DFT results

Task: estimate the r2SCAN+rVV10 result for amorphous Si86Mg14 oxynitride with 25% N (remark: a learned potential made the glass; this method failed its lab check; its conductivities tend to be low).
Answer: Allen-Feldman thermal conductivity at 600 K 1.30 W/mK

Task: estimate the r2SCAN result for monoclinic SiP2O7 in P2_1/c (evaluated at temperature T = 300 K).
Answer: a-axis lattice thermal conductivity 28 W/mK, lattice contribution to the b-axis thermal conductivity 17 W/mK and κ_lat (c axis) 22 W/mK